With HSE, we obtain for LiZn₂GaO₄ (I-42m) a formation energy per atom of -1.84 eV atom⁻¹.

Calculations on Hf4Rh4Sb3As (P-43m) with GGA-PBEsol (remark: without LO-TO splitting) yield an ω_max(Γ) of 215 cm^-1.

Calculations on a-Ti₀.₆Zn₀.₄O₁.₆ deposited on gallium nitride with r2SCAN with hybrid band edges (remark: a learned potential made the glass) yield a ΔEv (hole barrier) of 0.86 eV.

Calculations on RbZnScTe₃ (Cmcm) with r2SCAN+rVV10 yield a shear modulus μ of 16 GPa and an E-modulus of 40 GPa.

Calculations on Cd₄SSeTe₂ (R3m) (-1% biaxial strain in the (0001) plane) with HSE yield a calculated band-gap energy of 0.87 eV.

Calculations on In₄PbBi₃ (I4/mcm) with r2SCAN+rVV10 yield a resistivity–mean free path product along the worst axis of 50.2 ×10⁻¹⁶ Ω m².

Calculations on Ag₃MnBr₇ (Cm) with r2SCAN+U+rVV10 yield a resistivity–mean free path product along the worst axis of 96.4 ×10⁻¹⁶ Ω m² and a spin polarization of the current of 33 %.

Calculations on LaLuTa₂O₈ (C2) with HSE06+BSE (remark: doubtful) yield a binding energy Eb of the lowest-energy direct exciton of 0.902 eV, a lowest bright exciton energy of 5.359 eV and a refractive index at 589 nm including excitonic effects of 2.177.

With r2SCAN with HSE06 band edges, we obtain for Mg on In's site in wolframite InTaO4 (P2/c) a trap level Et − Ev (0/-) of 1.04 eV and a trap depth Ec − Et (0/-) of 4.26 eV.

Calculations on Ba₃ZnSe₄ (R-3c) (+1.6% uniaxial strain along [0001]) with WC yield an E_strained − E_unstrained of 1.402 meV atom⁻¹ and a uniaxial stress (tension positive) of 0.900 GPa.

With r²SCAN, we obtain for BaAgZn2 (Cmcm) an electric field gradient (EFG) Vzz at barium nuclei of -7.19 ×10²¹ V/m², an electric field gradient asymmetry η at the barium nucleus of 1, a Ba quadrupolar coupling constant CQ (absolute value) of 41.0 MHz, a highest Ba NQR frequency of 23.7 MHz, an electric field gradient (EFG) Vzz at silver nuclei of 11.6 ×10²¹ V/m² and an electric field gradient asymmetry η at the silver nucleus of 0.46.

With r²SCAN, we obtain for Ca5TiN4F2 (Amm2) a Raman shift of the strongest line of 307 cm^-1, a strongest Raman peak area as % of total spectral area of 26, a Raman scattering efficiency of the most intense mode of 250 ×10⁻⁹ per cm per sr, a Raman efficiency (total) of 970 ×10⁻⁹ per cm per sr and a mean optical dielectric constant of 4.55.

With r²SCAN, we obtain for the tungsten/cadmium selenide (10-10) interface an interfacial energy σ of 1.63 J m-2.

With r²SCAN, we obtain for ScHf₂N₃ (P-3m1) an interband contribution to ε2 at 3 eV of 1.1 and an interband contribution to ε2 at 5 eV of 4.6.

With GGA-PBEsol, we obtain for YAgSeS (P3m1) (3 + 3 superlattice) an average volume per atom of 23.7 Å^3/atom.

With r2SCAN with HSE06 band edges, we obtain for In on Cd's site in CdZn3O4 (Pmn21) (in the growth that favours it most) (remark: further charges may be stable) a defect formation energy with EF halfway between the VBM and CBM of -0.93 eV.

Calculations on the Ti_Sr defect in SrTiO₃ (Imma) with DD-RSH-CAM (remark: further charges may be stable; By its imaginary polar vibration the perfect crystal would distort at 0 K, and these numbers are for the undistorted form) yield a trap level Et − Ev (2+/+) of 2.55 eV.

Calculations on SrAu₂Bi (Fm-3m) with r2SCAN+rVV10 yield a formation energy per atom of -0.50 eV atom⁻¹.

With r²SCAN, we obtain for WRu₃ (Pm-3m) a bulk modulus K of 334 GPa.

Calculations on MnRh2Al4 (R-3m) (on the lattice of MnCo2Al4) with GGA-PBEsol yield a mean NN distance of 2.412 Å and a mean distance d_avg of the 11 nearest atoms from the Rh site of 2.552 Å.

With r²SCAN, we obtain for Sc₂Rh₄Ga₃ (C2/m) a C_abs/V of a small sphere in water (400–700 nm) of 14 μm²/μm³ and a C_abs/V of a small sphere in water (700–1350 nm) of 4.8 μm²/μm³.

With r²SCAN, we obtain for 27H-SiC (P3m1) (remark: signs depend on the cell's orientation) an optical-phonon contribution to the Pockels tensor element r51 of -0.25 pm/V, an optical-phonon contribution to the Pockels tensor element r13 of -0.27 pm/V, an optical-phonon contribution to the Pockels tensor element r33 of 0.69 pm/V and an optical-phonon contribution to the Pockels tensor element r22 of -0.04 pm/V.

With GGA-PBEsol, we obtain for the (010) surface plane of Pb₂CdSSe₂ (Imm2) (8.9 Å film) a surface energy per unit area of 0.28 J m-2.

With r²SCAN, we obtain for Rb₂NaCmF₆ (I4/m) an electric field gradient (EFG) Vzz at rubidium nuclei of -3.32 ×10²¹ V/m², an electric field gradient asymmetry η at the rubidium nucleus of 0.00, a Rb quadrupolar coupling constant CQ (absolute value) of 10.7 MHz, a highest Rb NQR frequency of 5.37 MHz, an electric field gradient (EFG) Vzz at sodium nuclei of 0.111 ×10²¹ V/m² and an electric field gradient asymmetry η at the sodium nucleus of 0.00.

With r²SCAN, we obtain for the Cd_Tl defect (site 2 of 2) in SrTl₂SnCl₆ (R3) (1 in 8) a cell spin magnetic moment of 1 μB and a largest local spin magnetic moment μ_spin of 0.267 μB.

With r²SCAN, we obtain for Ag₃BO₃ (R32) an electric field gradient (EFG) Vzz at oxygen nuclei of -6.03 ×10²¹ V/m², an electric field gradient asymmetry η at the oxygen nucleus of 0.39, an O quadrupolar coupling constant CQ (absolute value) of 3.73 MHz and a highest O NQR frequency of 1.09 MHz.

Calculations on the neutral V_Y defect in LaYPS (R3m) (52-atom cell) with r2SCAN+SOC yield a density of states within about 0.4 eV of the Fermi energy of 0.300 states/eV per atom.

With r2SCAN+rVV10 shifted to the HSE06 gap, we obtain for RbEuCl3 (R3c) a RI (long-wavelength limit) of 1.63, an electronic contribution to the dielectric constant of 2.65, a real part of the complex refractive index at 589 nm of 1.66, an optical anisotropy Δn in the long-wavelength limit of 0.011, a double refraction for 589 nm light of 0.012 and an Abbe number (νd) of 26.

With r2SCAN+rVV10, we obtain for NaTl₂AlBr₆ (P-3m1) a Bader partial charge averaged over Na sites of 0.86 e, a Bader partial charge averaged over Tl sites of 0.74 e, a Bader partial charge averaged over Al sites of 2.35 e and a Bader partial charge averaged over Br sites of -0.78 e.

Calculations on CrCo5As (P4/mmm) with r²SCAN yield a number of electrons in occupied 4p states per As atom of 3.9 and an occupied As 4p band center relative to the Fermi level of -5.09 eV.

Calculations on ordered GaTe₀.₂₅Se₀.₇₅ (Cm) with HSE06+D3(BJ) yield a calculated band-gap energy of 1.54 eV.

With r2SCAN with HSE06 band edges, we obtain for Ge vacancy in AgCuGeSe3 (Cc) (in the growth that favours it most) (remark: further charges may be stable) a formation energy at the VBM for charge state 0 of 2.20 eV, a formation energy at the VBM for charge state -2 of 3.05 eV and a formation energy at the VBM for charge state -3 of 4.09 eV.